Within r2SCAN, hexagonal Al9BaRu2 (space group P6/mmm) is found to have an absorption cross section per particle volume (C_abs/V) for a small sphere immersed in water, 400 to 700 nm of 12 μm²/μm³ and an absorption cross section per particle volume (C_abs/V) for a small sphere immersed in water, 700 to 1350 nm of 7.5 μm²/μm³.
trigonal Cu2LaLiP2 (space group P-3m1) was studied in r2SCAN, where its mean atomic volume equals 16.2 Å³ per atom.